PBEsol, with HSE06's band energies gives spinel MgIn2S4 an acoustic phonons' share of the holes' resistance, to the nearest 5% of 5 %, a momentum relaxation time of holes of 5 fs, a hole mobility from full matrix elements, along the best axis of 4 cm²/(V s), a size of the Seebeck coefficient with 10¹⁸ holes per cm³, by that model of 690 μV/K, a holes' density-of-states mass on HSE06's bands of 4.72 mₑ and a weighted hole mobility, the mobility times the density-of-states mass to the power 3/2 of 44 cm²/(V s).

PBEsol, with HSE06's band energies predicts that chalcopyrite-type LiPN2 (carriers: holes) has an acoustic phonons' share of the holes' resistance, to the nearest 5% of 15 % and a holes' density-of-states mass on HSE06's bands of 3.23 mₑ.

PBEsol, with HSE06's band energies predicts that zinc-blende BeS (space group F-43m) has an acoustic phonons' share of the holes' resistance, to the nearest 5% of 25 %, a momentum relaxation time of holes of 80 fs, a hole mobility from full matrix elements, along the best axis of 190 cm²/(V s), a size of the Seebeck coefficient with 10¹⁸ holes per cm³, by that model of 490 μV/K, a holes' density-of-states mass on HSE06's bands of 1.32 mₑ and a weighted hole mobility, the mobility times the density-of-states mass to the power 3/2 of 280 cm²/(V s).

PBEsol, with HSE06's band energies predicts that orthorhombic InS has an acoustic phonons' share of the holes' resistance, to the nearest 5% of 5 %, a momentum relaxation time of holes of 30 fs, a hole mobility from full matrix elements, along the best axis of 160 cm²/(V s), a size of the Seebeck coefficient with 10¹⁸ holes per cm³, by that model of 410 μV/K, a holes' density-of-states mass on HSE06's bands of 0.72 mₑ and a weighted hole mobility of 75 cm²/(V s).